Computed values

When C8H14O4 in P1 (-1% biaxial strain in the (010) plane) is calculated with rVV10, the longest distance from C to its first shell of neighbours is 1.541 Å. We ran HSE06+D3 on carbon ditelluride in Pbcn and found that its longest distance from C to its first shell of neighbours is 1.896 Å.